Simulation summary

When CaCu4Ag8 (space group #139) is calculated with r2SCAN, the electrons per atom (filled shells, Cu 3d) is 9.8, the band centre from the Fermi level (filled shells, Cu 3d) is -2.64 eV, the electrons per atom (filled shells, Ag 4d) is 9.9 and the band centre from the Fermi level (filled shells, Ag 4d) is -5.00 eV.
When Ti2Ge (space group #62) is calculated with r2SCAN, the electrons per atom (filled shells, Ti 3d) is 3.0, the band centre from the Fermi level (filled shells, Ti 3d) is -1.46 eV, the electrons per atom (filled shells, Ge 4s) is 1.4, the band centre from the Fermi level (filled shells, Ge 4s) is -9.18 eV, the electrons per atom (filled shells, Ge 4p) is 3.2 and the band centre from the Fermi level (filled shells, Ge 4p) is -3.15 eV.
When Ba3Pt2Bi7 (space group #10) is calculated with r2SCAN+rVV10, the electrons per atom (filled shells, Ba 5p) is 6.0, the band centre from the Fermi level (filled shells, Ba 5p) is -14.04 eV, the electrons per atom (filled shells, Pt 5d) is 9.1, the band centre from the Fermi level (filled shells, Pt 5d) is -3.43 eV, the electrons per atom (filled shells, Bi 6s) is 1.9 and the band centre from the Fermi level (filled shells, Bi 6s) is -11.06 eV.
We ran r2SCAN+rVV10 on PtP2O6F2 (space group #147) and found that its electrons per atom (filled shells, Pt 5d) is 7.6, its band centre from the valence band top (filled shells, Pt 5d) is -3.44 eV, its electrons per atom (filled shells, P 3p) is 1.0, its band centre from the valence band top (filled shells, P 3p) is -5.93 eV, its electrons per atom (filled shells, O 2p) is 5.0 and its band centre from the valence band top (filled shells, O 2p) is -3.58 eV.
When Y3Cu2CmO8 (space group P4mm) is calculated with r2SCAN+U, the electrons per atom (filled shells, Y 4d) is 1.2, the band centre from the valence band top (filled shells, Y 4d) is -3.50 eV, the electrons per atom (filled shells, Cu 3d) is 9.2, the band centre from the valence band top (filled shells, Cu 3d) is -4.74 eV, the electrons per atom (filled shells, Cm 6d) is 1.2 and the band centre from the valence band top (filled shells, Cm 6d) is -3.61 eV.
When SrNi2As2 (space group #139) is calculated with r2SCAN, the electrons per atom (filled shells, Ni 3d) is 8.9, the band centre from the Fermi level (filled shells, Ni 3d) is -2.11 eV, the electrons per atom (filled shells, As 4s) is 1.7, the band centre from the Fermi level (filled shells, As 4s) is -11.75 eV, the electrons per atom (filled shells, As 4p) is 4.1 and the band centre from the Fermi level (filled shells, As 4p) is -3.92 eV.
When rocksalt magnesia is calculated with r2SCAN, the electrons per atom (filled shells, O 2p) is 5.5 and the band centre from the valence band top (filled shells, O 2p) is -1.83 eV.
When Ni5Zn2Ga (space group I4/mmm) is calculated with r2SCAN, the electrons per atom (filled shells, Ni 3d) is 9.0, the band centre from the Fermi level (filled shells, Ni 3d) is -1.83 eV, the electrons per atom (filled shells, Zn 3d) is 10, the band centre from the Fermi level (filled shells, Zn 3d) is -7.52 eV, the electrons per atom (filled shells, Ga 4s) is 1.3 and the band centre from the Fermi level (filled shells, Ga 4s) is -7.65 eV.
When C9H12N4S (space group #2) is calculated with r2SCAN+rVV10, the electrons per atom (filled shells, C 2p) is 2.7, the band centre from the valence band top (filled shells, C 2p) is -5.55 eV, the electrons per atom (filled shells, H 1s) is 0.6, the band centre from the valence band top (filled shells, H 1s) is -6.07 eV, the electrons per atom (filled shells, N 2p) is 3.3 and the band centre from the valence band top (filled shells, N 2p) is -4.99 eV.
When LaPt3In3 (space group P63/m) is calculated with r2SCAN, the electrons per atom (filled shells, In 5s) is 1.2, the band centre from the Fermi level (filled shells, In 5s) is -5.98 eV, the electrons per atom (filled shells, In 5p) is 1.9 and the band centre from the Fermi level (filled shells, In 5p) is -3.37 eV.
We ran r2SCAN on Rb2Pd2US4 (space group #12) and found that its electrons per atom (filled shells, Rb 4p) is 6.0, its band centre from the Fermi level (filled shells, Rb 4p) is -11.81 eV, its electrons per atom (filled shells, Pd 4d) is 9.2, its band centre from the Fermi level (filled shells, Pd 4d) is -2.57 eV, its electrons per atom (filled shells, U 6d) is 2.6 and its electrons per atom (filled shells, U 5f) is 2.9.
When C4H13GaN2 (space group P-1) is calculated with r2SCAN+rVV10, the electrons per atom (filled shells, Ga 4p) is 1.2, the band centre from the valence band top (filled shells, Ga 4p) is -3.34 eV, the electrons per atom (filled shells, C 2p) is 3.4 and the band centre from the valence band top (filled shells, C 2p) is -4.39 eV.
When Ca2Ir3PtSn4 (space group #115) is calculated with r2SCAN, the electrons per atom (filled shells, Ir 5d) is 8.3, the band centre from the Fermi level (filled shells, Ir 5d) is -2.61 eV, the electrons per atom (filled shells, Pt 5d) is 9.1, the band centre from the Fermi level (filled shells, Pt 5d) is -3.71 eV, the electrons per atom (filled shells, Sn 5s) is 1.4 and the band centre from the Fermi level (filled shells, Sn 5s) is -8.12 eV.
When Ba6SrCa2 (space group Fmmm) is calculated with r2SCAN, the electrons per atom (filled shells, Ba 5p) is 6.0 and the band centre from the Fermi level (filled shells, Ba 5p) is -14.72 eV.
We ran r2SCAN on Ag2Ga4Al3 (space group #2) and found that its electrons per atom (filled shells, Al 3p) is 2.0 and its band centre from the Fermi level (filled shells, Al 3p) is -4.30 eV.
When Cr3GaN (space group P21/m) is calculated with r2SCAN, the electrons per atom (filled shells, N 2p) is 4.2 and the band centre from the Fermi level (filled shells, N 2p) is -5.40 eV.